Simulation summary

## Ca5P8 (space group #12), at 300 K
r2SCAN results
frequency below which heat is carried in 100 nm grains (50%): 100 cm-1
frequency below which heat is carried in 100 nm grains (90%): 204 cm-1

## Ge2B2O5 (space group P1), at 600 K
r2SCAN results
frequency below which heat is carried in 100 nm grains (50%): 49 cm-1
frequency below which heat is carried in 100 nm grains (90%): 253 cm-1